First-principles data

Crystal & Symmetry & System & Theory & Remark & Result \\
\hline
C6H11NO2 & P-1 & [010] axis strained by +1.5%, remaining dimensions unchanged & HSE06+D3(BJ) & doubtful: a label or description may not fit the structure that was computed & calculated minimum direct band gap 6.604 eV; direction-averaged hole mass mh (harmonic mean) 3.779 mₑ \\
Li2PrNpO2Se2 & P4mm & - & HSE06 & 4f levels left out & calculated band gap Eg 2.13 eV \\
ordered TiGe0.5Si1.5 & Pmmn & - & r2SCAN & - & median phonon energy weighted by contribution to the resistivity at 77 K 21 meV \\
Ca15Eu(O2)16 & C2 & - & r2SCAN & the magnetic order is undecided & net magnetization 0.15 Bohr magnetons per atom \\
La3BO3N2 & Pnma & - & r2SCAN + SOC & - & undoped Seebeck coefficient at 900 K -633 μV K⁻¹ \\
MnAu5Cu & P4/mmm & - & PBEsol & - & lattice parameter a 4.074 angstrom; unit cell dimension c 7.013 angstrom \\
Cs2H6TeO6Cl2 & P2_1/c & - & r2SCAN & - & √⟨u²⟩ per Cartesian component for Cs at 0 K 0.052 angstrom; √⟨u²⟩ per Cartesian component for H at 0 K 0.141 angstrom; √⟨u²⟩ per Cartesian component for Te at 0 K 0.040 angstrom; √⟨u²⟩ per Cartesian component for Cl at 0 K 0.068 angstrom; √⟨u²⟩ per Cartesian component for O at 0 K 0.072 angstrom \\
SrNi2F6 & P-31m & (11-20) surface, 5.2 Å film & HSE06 & - & VBM depth below vacuum 8.45 eV \\
pyrochlore Cd2Nb2O7 & - & - & a learned potential, on slabs that it relaxed and DFT didn't & - & weighted surface energy ⟨γ⟩ from the Wulff construction (slabs optimised with an ML potential, not with DFT) 1.25 J m⁻²; Wulff area fraction of the main facet family from slabs relaxed with a machine-learning potential but not with DFT 69 %; equilibrium crystal shape (ECS) flatness (slabs relaxed by ML potential, not DFT) 1; elongation of the Wulff polyhedron based on surface slabs relaxed by a machine-learned force field instead of DFT 1; Wulff shape sphericity (MLIP-relaxed slabs, no DFT relaxation) 0.98 \\
CuGaSe2(110)/Si(110) heterostructure & - & - & r2SCAN+rVV10 with HSE06 band edges & - & VBM of CuGaSe2 relative to Si -0.34 eV \\
ZrW2Mo2C5 & P3m1 & on the lattice of TaW2Mo2C5 & WC & - & electronic DOS in a window of about ±0.2 eV centered on the Fermi energy 0.371 states/eV per atom \\
Hf6Zn5In & Immm & - & r2SCAN & - & principal component of the electric field gradient at the indium site -5.97 ×10²¹ V/m²; In-site field-gradient asymmetry parameter 0.41; unsigned quadrupole coupling constant (QCC) of In 111 MHz; highest-frequency In NQR line 18.3 MHz \\
K3TaF8 & P63mc & - & r2SCAN & signs depend on the cell's orientation & ionic contribution to the clamped EO tensor element r33 0.02 pm/V; ionic contribution to the clamped EO tensor element r51 -0.14 pm/V; ionic contribution to the clamped EO tensor element r13 -0.02 pm/V \\
TaVW4 & P4/mmm & - & r2SCAN & - & N(EF) 0.40 per eV per atom \\
MgNb2Ni3 & P4/mmm & - & HSEsol & - & lowest q = 0 optical phonon frequency ν_opt (minus sign if imaginary) 97.79 cm-1 \\
Ti6HfV2In3 & Cmmm & - & PET-OMat-S (machine-learned potential) & without LO-TO splitting & highest optical phonon frequency at Γ 240 cm-1 \\